Calculated properties

MgSnSb2 in I-42d by a photovoltaic cell's simulation (drift-diffusion, with HSE06's gap and AMSET on r2SCAN's bands) -> power conversion efficiency under 520 nm laser illumination 17.6 %, fill factor under 520 nm laser illumination 75 %, short-circuit current per unit incident power under 520 nm laser illumination 416 mA/W, Voc under 520 nm laser irradiation 0.56 V